Computed values

Pu3Co (Cmcm, no. 63); r2SCAN; unit cell volume: 376.2 Å³; number of formula units Z: 4; volume per atom: 23.51 Å³
Mo2CuAl9 (P312, no. 149); r²SCAN+SOC; unit cell volume: 178.4 Å³; number of formula units Z: 1
RuIrCu (P4/nmm); PBEsol; unit cell volume (6 atoms): 77.99 Å³
VAg6In (P4/mmm); HSE06 (remark: not the ground state); unit cell volume: 146.0 Å³; number of formula units Z: 1
Ni5GeO4(BO3)2 (Pnma, no. 62); r²SCAN+U; unit cell volume: 667.4 Å³; number of formula units Z: 4; volume per atom: 9.270 Å³
Al2InGaSb4 (P-42m, no. 111); r2SCAN; unit cell volume: 245.6 Å³; number of formula units Z: 1
Cd3In2S6 (R3); r²SCAN+rVV10; unit cell volume (hexagonal axes): 847.4 Å³; number of formula units Z: 3; volume per atom: 25.68 Å³
AuCu3-type PrSn3; PBEsol; unit cell volume (Z = 1): 105.2 Å³; volume per atom: 26.29 Å³